Calculated properties

crystal & space group & method & remark & bulk modulus divided by modulus of rigidity & longitudinal sound velocity [km s⁻¹] & shear-wave speed c$_{s}$ [km s⁻¹] & average sound speed v$_{avg}$ [km s⁻¹] & Debye temp. [K] & minimum lattice thermal conductivity κ$_{min}$ [W/m·K] & expt. \\
\hline
Mn2RhIr6 & C2/m & r2SCAN & metallic, and in good metals electrons carry most of the heat & 1.67 & 5.23 & 3.02 & 3.35 & 414 & 1.1 & - \\
Sn3S4 & R-3m & r2SCAN+rVV10 & metallic, and in good metals electrons carry most of the heat & 2.33 & 3.66 & 1.91 & 2.14 & 222 & 0.51 & - \\
monoclinic Sr$_{3}$Ca$_{2}$Rh$_{2}$ & C2/m, No. 12 & r2SCAN & metallic, and in good metals electrons carry most of the heat & 1.98 & 3.32 & 1.82 & 2.03 & 190 & 0.38 & - \\
tetragonal CaV$_{4}$O$_{9}$ & P4/n, No. 85 & r2SCAN+U & - & 1.40 & 5.85 & 3.54 & 3.91 & 504 & 1.3 & - \\
Ti2Ru3Sb2 & R3m & r2SCAN & - & 2.08 & 5.91 & 3.20 & 3.57 & 415 & 1.0 & - \\
C7H6N4NiS2 & P21/c & r2SCAN+rVV10 & - & 2.69 & 4.03 & 2.01 & 2.25 & 284 & 0.80 & - \\
monoclinic Ca$_{2}$ZnSbAs & P2$_{1}$/m, No. 11 & r2SCAN+rVV10 & - & 2.26 & 3.75 & 1.98 & 2.21 & 219 & 0.47 & - \\
tetragonal FePt$_{6}$Zn & P4/mmm, No. 123 & r2SCAN & metallic, and in good metals electrons carry most of the heat & 2.89 & 4.40 & 2.14 & 2.40 & 292 & 0.80 & - \\
Sr2Cu2SbP & P-6m2 & r2SCAN & - & 1.60 & 4.56 & 2.66 & 2.95 & 307 & 0.67 & - \\
monoclinic Sr$_{2}$Ir$_{2}$Zn$_{3}$Ga & Cm, No. 8 & r2SCAN & metallic, and in good metals electrons carry most of the heat & 2.24 & 3.35 & 1.77 & 1.98 & 213 & 0.50 & - \\
DyPtBi & F-43m & r2SCAN & metallic, and in good metals electrons carry most of the heat & 2.12 & 3.59 & 1.93 & 2.16 & 220 & 0.49 & - \\
MgVIr2 & P4/mmm & r2SCAN & metallic, and in good metals electrons carry most of the heat & 1.93 & 4.93 & 2.73 & 3.04 & 372 & 0.98 & - \\
orthorhombic Y$_{2}$Al$_{3}$ & Fdd2, No. 43 & r2SCAN & metallic, and in good metals electrons carry most of the heat & 1.58 & 5.98 & 3.50 & 3.88 & 409 & 0.91 & - \\
rhombohedral Rh$_{2}$(SO$_{4}$)$_{3}$ & R$\bar{3}$, No. 148 & r2SCAN & - & 1.73 & 5.83 & 3.33 & 3.70 & 475 & 1.3 & - \\
monoclinic BiP$_{4}$O$_{12}$ & C2/c, No. 15 & r2SCAN & - & 1.20 & 4.71 & 2.96 & 3.26 & 414 & 1.1 & - \\
orthorhombic Ta$_{4}$Mo$_{3}$Pt & Pmmm, No. 47 & r2SCAN & metallic, and in good metals electrons carry most of the heat & 2.51 & 5.01 & 2.56 & 2.86 & 334 & 0.86 & - \\
ramsdellite TiO$_{2}$ & - & r2SCAN & - & 1.49 & 6.58 & 3.92 & 4.34 & 575 & 1.6 & TiO2 (rutile, P42/mnm): longitudinal speed of sound = 9.21 km/s (isotropic polycrystalline average), transverse speed of sound = 5400 m/s (average value), Debye temperature = 778.1 K (298 K, from elastic constants, Hill average of single-crystal elastic constants, resonance) \\
Y4SbPS2 & P2/m & r2SCAN & metallic, and in good metals electrons carry most of the heat & 1.54 & 5.58 & 3.29 & 3.65 & 378 & 0.82 & - \\
cubic Y$_{2}$CuAl & Fm$\bar{3}$m, No. 225 & r2SCAN & metallic, and in good metals electrons carry most of the heat & 1.96 & 4.88 & 2.69 & 3.00 & 315 & 0.71 & - \\
tetragonal La$_{2}$Fe$_{2}$O$_{3}$S$_{2}$ & I4/mmm, No. 139 & r2SCAN & - & 1.90 & 5.31 & 2.96 & 3.29 & 387 & 0.97 & - \\
monoclinic Bi$_{2}$O$_{2}$(C$_{4}$O$_{4}$) & C2/m, No. 12 & r2SCAN+rVV10 & - & 2.41 & 3.60 & 1.86 & 2.08 & 260 & 0.72 & - \\
Pt5AlGe & P4/mmm & r2SCAN & metallic, and in good metals electrons carry most of the heat & 2.61 & 4.52 & 2.28 & 2.55 & 305 & 0.81 & - \\
hexagonal Y$_{3}$NiIn$_{3}$Ge$_{2}$ & P$\bar{6}$2m, No. 189 & r2SCAN & metallic, and in good metals electrons carry most of the heat & 1.77 & 4.53 & 2.57 & 2.86 & 306 & 0.69 & - \\
orthorhombic Ta$_{2}$AgZn & Cmm2, No. 35 & r2SCAN & metallic, and in good metals electrons carry most of the heat & 3.09 & 4.02 & 1.91 & 2.15 & 250 & 0.67 & - \\